Simulation summary

Within r2SCAN with HSE06 band edges, Cr substituting for Sn (Cr<sub>Sn</sub>) in Be<sub>2</sub>SnSiAs<sub>4</sub> in I-4, no. 82 is found to have an ε(0/−) − E<sub>v</sub> of 0.69 eV and an E<sub>c</sub> − ε(0/−) of 0.62 eV.
C2/c Nb2O5(001) on Cmc21 K2Se3(110) was studied in r2SCAN+rVV10 with HSE06 band edges, where its barrier height for holes going from Nb<sub>2</sub>O<sub>5</sub> to K<sub>2</sub>Se<sub>3</sub> equals -3.28 eV and its barrier height for electrons going from K<sub>2</sub>Se<sub>3</sub> to Nb<sub>2</sub>O<sub>5</sub> equals -0.66 eV.